Calculated properties

Task: estimate the HSE06 hybrid DFT result for SrMn₁₅TeS₁₅ in R3m, No. 160.
Answer: unit cell volume (hexagonal axes) 1793 Å³, number of atoms in the cell 96 and volume per atom 18.68 Å³